Computed values

AgAlGeO$_{4}$ (space group I-4); DFT (r2SCAN); mean force-constant self-term for Ag 51 N/m; mean force-constant self-term for Al 437 N/m; mean force-constant self-term for Ge 606 N/m; mean force-constant self-term for O 289 N/m
Sc$_{5}$Ge$_{3}$ (space group P6$_{3}$/mcm); DFT (r2SCAN); mean force-constant self-term for Sc 112 N/m; mean force-constant self-term for Ge 120 N/m
Ba$_{6}$PdS$_{5}$ (space group C2/m); r2SCAN+rVV10; mean force-constant self-term for Ba 68 N/m; mean force-constant self-term for Pd 31 N/m; mean force-constant self-term for S 60 N/m
PdSnF$_{6}$ (space group P-31c); DFT (r2SCAN); mean force-constant self-term for Pd 215 N/m; mean force-constant self-term for Sn 538 N/m; mean force-constant self-term for F 134 N/m
Fe$_{13}$Ge$_{3}$ (space group Pm-3m); DFT (r2SCAN); mean force-constant self-term for Fe 158 N/m; mean force-constant self-term for Ge 132 N/m
LaFe2P2 (space group I4/mmm); DFT (r2SCAN); mean force-constant self-term for La 89 N/m; mean force-constant self-term for Fe 176 N/m; mean force-constant self-term for P 157 N/m
A7 P; r2SCAN+rVV10; mean force-constant self-term for P 144 N/m
MnFeGaO$_{4}$ (space group Imma); r2SCAN+U; mean force-constant self-term for Mn 178 N/m; mean force-constant self-term for Fe 243 N/m; mean force-constant self-term for Ga 256 N/m; mean force-constant self-term for O 201 N/m
Rb$_{3}$Fe$_{2}$S$_{4}$ (space group Pnma); r2SCAN+rVV10; mean force-constant self-term for Rb 35 N/m; mean force-constant self-term for Fe 159 N/m; mean force-constant self-term for S 106 N/m
Cu2MnAlSe4 (space group I-4, no. 82); DFT (r2SCAN); mean force-constant self-term for Cu 74 N/m; mean force-constant self-term for Mn 113 N/m; mean force-constant self-term for Al 154 N/m; mean force-constant self-term for Se 133 N/m
ZrVO$_{4}$ (space group C2/m); r2SCAN+U; mean force-constant self-term for Zr 384 N/m; mean force-constant self-term for V 415 N/m; mean force-constant self-term for O 221 N/m
SrGa$_{2}$Si$_{2}$O$_{8}$ (space group P2$_{1}$/c); DFT (r2SCAN); mean force-constant self-term for Sr 93 N/m; mean force-constant self-term for Ga 403 N/m; mean force-constant self-term for Si 751 N/m; mean force-constant self-term for O 323 N/m
K(HF)(H$_{2}$PO$_{4}$) (space group P2$_{1}$/c); DFT (r2SCAN); mean force-constant self-term for K 37 N/m; mean force-constant self-term for H 179 N/m; mean force-constant self-term for P 1060 N/m; mean force-constant self-term for O 405 N/m; mean force-constant self-term for F 190 N/m
CoPt$_{7}$ (space group Fm-3m); DFT (r2SCAN); mean force-constant self-term for Co 91 N/m; mean force-constant self-term for Pt 188 N/m
BeIn$_{2}$Se$_{4}$ (space group I-42m); r2SCAN+rVV10; mean force-constant self-term for Be 109 N/m; mean force-constant self-term for In 145 N/m; mean force-constant self-term for Se 127 N/m
ScAu$_{3}$ (space group Pmmn); DFT (r2SCAN); mean force-constant self-term for Sc 102 N/m; mean force-constant self-term for Au 93 N/m
Pb$_{2}$YSbO$_{6}$ (space group C2/c); DFT (r2SCAN); mean force-constant self-term for Pb 95 N/m; mean force-constant self-term for Y 228 N/m; mean force-constant self-term for Sb 540 N/m; mean force-constant self-term for O 169 N/m
Sb3O4Cl (space group P2/c); DFT (r2SCAN); mean force-constant self-term for Sb 266 N/m; mean force-constant self-term for O 186 N/m; mean force-constant self-term for Cl 36 N/m
ordered Ga$_{1.75}$Al$_{0.25}$O$_{3}$ (space group P-1); DFT (r2SCAN); mean force-constant self-term for Ga 337 N/m; mean force-constant self-term for Al 289 N/m; mean force-constant self-term for O 268 N/m
K$_{2}$MnF$_{6}$ (space group P6$_{3}$mc); r2SCAN+U; mean force-constant self-term for K 36 N/m; mean force-constant self-term for Mn 679 N/m; mean force-constant self-term for F 141 N/m
orthorhombic-I ZrO$_{2}$; DFT (r2SCAN); mean force-constant self-term for Zr 350 N/m; mean force-constant self-term for O 211 N/m
NbP$_{2}$S$_{8}$ (space group P-4n2); DFT (r2SCAN); mean force-constant self-term for Nb 350 N/m; mean force-constant self-term for P 367 N/m; mean force-constant self-term for S 173 N/m
barium hexafluorostannate (BaSnF6) (space group R-3); DFT (r2SCAN); mean force-constant self-term for Ba 80 N/m; mean force-constant self-term for Sn 577 N/m; mean force-constant self-term for F 126 N/m
NaAg(NO$_{2}$)$_{2}$ (space group Fdd2); DFT (r2SCAN); mean force-constant self-term for Na 44 N/m; mean force-constant self-term for Ag 67 N/m; mean force-constant self-term for N 612 N/m; mean force-constant self-term for O 347 N/m